Computed values

crystal; symmetry; functional; Cv (T = 50 K) [J/(mol K)]; Cv (T = 100 K) [J/(mol K)]; Cv (T = 200 K) [J/(mol K)]; Cv (T = 298 K) [J/(mol K)]; Cv (T = 600 K) [J/(mol K)]; Cv (T = 1000 K) [J/(mol K)]
ScGeSbO6; P42nm; r2SCAN meta-GGA; 12.6; 51.3; 120.6; 161.1; 204.3; 216.9
TiBa2S4; Pnma, #62; r²SCAN+rVV10; 65.1; 111.3; 146.3; 159.6; 170.1; 172.9
AgSrAs; P-62m, #189; r2SCAN meta-GGA; 37.5; 60.6; 70.8; 72.9; 74.4; 74.7
SnMn2PbO8; Cmmm, #65; r²SCAN+U; 28; 82; 172; 222; 275; 290
Cd5Te4S; R3m, #160; r²SCAN+rVV10; 124; 195; 233; 242; 247; 249
BaSb2B4O12; C2/c, #15; r2SCAN meta-GGA; 48; 118; 220; 289; 395; 441
BaH2SiP4O14; P-1, #2; r2SCAN meta-GGA; 51; 121; 233; 315; 442; 499
Y3LaSe6; P2_1/m, #11; r²SCAN+rVV10; 91; 181; 229; 240; 247; 249